{"compound": "B₈As₃P₅", "space_group": "Cm, monoclinic", "method": "Hartree-Fock", "remark": "doubtful: it includes the strain energy of another functional's geometry", "energy of mixing from BP and BAs in the P63mc structure [meV/atom]": 11.62}